DFT results

Q: What does r2SCAN give for Ca4Fe4O11 (Pm)?
A: The density is 4.30 g/cm3 and the crystal binding energy relative to isolated atoms is 5.39 eV per atom.

Task: estimate the r2SCAN result for PbBr2 (plumbous bromide) (Pnnm, #58).
Answer: density 5.44 g/cm3, E_hull (compound itself excluded from the hull) 23 meV/atom and crystal binding energy relative to isolated atoms 2.87 eV per atom
In the lab, PbBr2 (Pnma) shows a density of 6.676 g/cm³ (273 K) and a cohesive energy of 2.42 eV per atom (heats of formation).

Task: estimate the r2SCAN+rVV10 result for KSc2F7 (Cmmm, #65).
Answer: density 3.15 g/cm3 and crystal binding energy relative to isolated atoms 5.66 eV per atom

Q: What does PBE give for TbMgIn (P-62m, #189)?
A: The density is 6.39 g/cm3, the E_hull (compound itself excluded from the hull) is -84 meV/atom and the density of states at the Fermi level is 0.16 per eV per atom.

Task: estimate the r2SCAN+rVV10 result for LiMoO3(OH)·H2O (P21, #4).
Answer: density 3.34 g/cm3, E_hull (compound itself excluded from the hull) 31 meV/atom and crystal binding energy relative to isolated atoms 4.57 eV per atom

Q: What does r2SCAN+rVV10 give for Sr2GaTaO6 (C2/m)?
A: The density is 7.13 g/cm3, the E_hull (compound itself excluded from the hull) is -52 meV/atom and the crystal binding energy relative to isolated atoms is 6.36 eV per atom.

Q: What does r2SCAN+rVV10 give for CdFeIn2Cl4 (I-4, #82)?
A: The density is 4.49 g/cm3, the E_hull (compound itself excluded from the hull) is 236 meV/atom and the crystal binding energy relative to isolated atoms is 2.91 eV per atom.

Task: estimate the r2SCAN result for TiO2 (titanium(IV) oxide) (Imma, #74).
Answer: density 2.64 g/cm3, E_hull (compound itself excluded from the hull) 68 meV/atom and crystal binding energy relative to isolated atoms 6.71 eV per atom
In the lab, TiO2 (phase not stated) shows a cohesive energy of 1913 kJ/mol, or 6.609 eV per atom (enthalpy of atomisation at 298.15 K). In the lab, TiO2 (tetragonal) shows a density of 4.23 g/cm³ (298 K).